First-principles data

Calculations on BeCdSn2P4 (I-4) with r²SCANh yield a unit cell volume (Z = 2) of 358.4 Å³.
With MACE-MPA-0 (machine-learned potential), we obtain for TaRuN (P4/nmm) (remark: doubtful: it relaxed to a cell whose proportions differ from the given one's by over 8%) a unit cell volume of 73.96 Å³, a number of atoms in the cell of 6 and a volume per atom of 12.33 Å³.
Calculations on C3Ga4 (No. 166) with r²SCAN yield a volume of the conventional unit cell (hexagonal axes) of 258.9 Å³, a number of atoms in the cell of 21 and a volume per atom of 12.33 Å³.
Calculations on Ag2CaCl4 (C2/m) with GGA-PBEsol yield a cell volume of 349.9 Å³ and a number of formula units Z of 2.